Computed values

Rb2SnH5F (I4mm, #107) / GGA-PBEsol / cell volume V (18 atoms) 303.9 Å³
Cu3S2Se (P-6m2, #187) / GGA-PBE / volume of the conventional unit cell (Z = 2) 221.5 Å³
GaSbSeTe2 (Imm2, #44) / MACE-MPA-0 (machine-learned potential) / cell volume V 562.5 Å³ / number of formula units Z 4 / volume per atom 28.12 Å³
GdAu2 (I4/mmm, #139) / r²SCAN / volume of the conventional unit cell 128.5 Å³ / number of formula units Z 2
Cu3(SeO3)2I2 (C2/m, #12) / r²SCAN+rVV10 / conventional cell volume (Z = 2) 482.3 Å³
SnSe2 (R-3m) / r²SCAN+rVV10 / unit cell volume (hexagonal axes) 475.0 Å³ / number of formula units Z 6 / volume per atom 26.39 Å³
MgZnO2 (R3m, #160) / PBE+D3(BJ) / unit cell volume (hexagonal axes) 289.2 Å³ / number of formula units Z 6 / volume per atom 12.05 Å³
SnBi2Te4 (I-4m2, #119) / GFN1-xTB (tight binding) / unit cell volume (14 atoms) 424.3 Å³ / volume per atom 30.31 Å³
LiAlS2 (P-4m2, #115) / TM / conventional cell volume (4 atoms) 76.40 Å³ / volume per atom 19.10 Å³
Hf2PtGa (Pmmm) / r²SCAN / unit cell volume 71.47 Å³ / number of formula units Z 1
Y4ScAg5 (P4/mmm, #123) / PET-OMAD-S (machine-learned potential) / unit cell volume (Z = 1) 222.1 Å³
TlMnSe2 (I-4m2, #119) / r²SCAN / volume of the unit cell 210.6 Å³ / number of formula units Z 2
Cd2Sn2As2BiSb (C2, #5) / GGA-PBEsol / unit cell volume 505.1 Å³ / number of formula units Z 2
BaPdTe (F-43m) / PET-OMat-S (machine-learned potential) / cell volume (Z = 4) 373.0 Å³
YCu2 (Imma) / MACE-MPA-0 (machine-learned potential) / volume of the unit cell (12 atoms) 218.5 Å³ / volume per atom 18.21 Å³
Ca2Sn3 (Immm, #71) / GGA-PBEsol / volume of the unit cell (10 atoms) 286.7 Å³
MgSc2GeO6 (R3, #146) / AM05 / cell volume V (hexagonal axes, Z = 3) 320.3 Å³
ordered Hg0.5Zn0.5Se (P3m1, #156) / r²SCAN / unit cell volume 104.1 Å³ / number of atoms in the cell 4
Pb3S2Se (P-3m1, #164) / PET-OMat-S (machine-learned potential) / unit cell volume (Z = 2) 336.2 Å³
Ti2CN (P3m1) / GGA-PBE / volume of the conventional unit cell (12 atoms) 118.5 Å³
Ba2SrO3 (P-3m1, #164) / GGA-PBE / conventional cell volume 123.5 Å³ / number of atoms in the cell 6
Pd3Te3Se (Cm, #8) / r²SCAN / unit-cell volume (14 atoms) 317.7 Å³ / volume per atom 22.69 Å³
2-MnP4 / GGA-PBEsol / cell volume (Z = 2) 141.8 Å³ / volume per atom 14.18 Å³
Sr2In2O5 (C2/m) / r²SCAN / cell volume 266.5 Å³ / number of formula units Z 2 / volume per atom 14.80 Å³